First-principles data

| formula | symmetry | method | remark | result | expt. |
|---|---|---|---|---|---|
| C8H4BrN2OTl | P21/c | r²SCAN+rVV10 | - | hull distance 451 meV/atom; cohesive energy of the solid 5.07 eV atom⁻¹; density 3.26 g cm⁻³; formation energy E_f calculated with spin–orbit coupling (SOC) 0.079 eV atom⁻¹ | - |
| barium copper mercury oxide Ba3Cu2HgO6 | P4/mmm | r2SCAN meta-GGA | - | hull distance 20 meV/atom; cohesive energy of the solid 4.44 eV atom⁻¹; density 6.73 g cm⁻³; formation energy E_f calculated with spin–orbit coupling (SOC) -1.825 eV atom⁻¹ | - |
| Rb2UO2Cl4·2H2O | P-1 | r2SCAN meta-GGA | - | hull distance 0.0 meV/atom; cohesive energy of the solid 4.12 eV atom⁻¹; density 3.44 g cm⁻³; formation energy E_f calculated with spin–orbit coupling (SOC) -1.935 eV atom⁻¹ | - |
| C2H6N4O | P2_1/c | r²SCAN+rVV10 | - | hull distance 65 meV/atom; cohesive energy of the solid 4.34 eV atom⁻¹; density 1.51 g cm⁻³ | - |
| rubidium silver technetium chloride RbAgTcCl6 | P-31c | r²SCAN+rVV10 | - | hull distance 69 meV/atom; cohesive energy of the solid 3.32 eV atom⁻¹; density 3.13 g cm⁻³ | - |
| zirconium oxide ZrO2 | Pnma | r2SCAN meta-GGA | - | hull distance 29 meV/atom; cohesive energy of the solid 7.50 eV atom⁻¹; density 5.98 g cm⁻³ | ZrO2 (phase not stated): cohesive energy = 7.6 eV per atom, density = 5.73 g/cm³ (given as specific gravity) |
| Pb6LaO7Cl | C2/m | r²SCAN+rVV10 | - | hull distance 3 meV/atom; cohesive energy of the solid 4.67 eV atom⁻¹; density 8.27 g cm⁻³; formation energy E_f calculated with spin–orbit coupling (SOC) -1.638 eV atom⁻¹ | - |
| Fr2BeH4 | Pnma | r2SCAN meta-GGA | - | hull distance 0.0 meV/atom; density 5.27 g cm⁻³; formation energy E_f calculated with spin–orbit coupling (SOC) -0.334 eV atom⁻¹ | - |
| RbBa(CO3)F | P-6m2 | r2SCAN meta-GGA | - | hull distance 22 meV/atom; cohesive energy of the solid 5.39 eV atom⁻¹; density 3.75 g cm⁻³ | - |
| Rb2BiSbO4 | C2 | r2SCAN meta-GGA | - | hull distance 7 meV/atom; cohesive energy of the solid 3.76 eV atom⁻¹; density 5.55 g cm⁻³; formation energy E_f calculated with spin–orbit coupling (SOC) -1.501 eV atom⁻¹ | - |
| MnScAlS4 | Imma | r2SCAN meta-GGA | - | hull distance 42 meV/atom; cohesive energy of the solid 4.76 eV atom⁻¹; density 3.04 g cm⁻³ | - |
| RbSiHSe3 | C2/m | r²SCAN+rVV10 | - | hull distance 20 meV/atom; cohesive energy of the solid 3.39 eV atom⁻¹; density 3.86 g cm⁻³ | - |
| CuSeO3 | P21/c | r²SCAN+U | - | hull distance 0.0 meV/atom; density 4.69 g cm⁻³ | - |
| orthorhombic CaBi4Ti4O15 | - | r2SCAN meta-GGA | - | hull distance 0.0 meV/atom; cohesive energy of the solid 5.56 eV atom⁻¹; density 7.19 g cm⁻³; formation energy E_f calculated with spin–orbit coupling (SOC) -2.454 eV atom⁻¹ | - |
| strontium uranium hafnium sulfide SrUHfS6 | P-31c | r²SCAN+rVV10 | - | hull distance 94 meV/atom; cohesive energy of the solid 5.38 eV atom⁻¹; density 4.90 g cm⁻³; formation energy E_f calculated with spin–orbit coupling (SOC) -1.725 eV atom⁻¹ | - |
| Li2NdDyO2Se2 | P4mm | r2SCAN meta-GGA | 4f levels left out | hull distance 14 meV/atom; density 6.04 g cm⁻³ | - |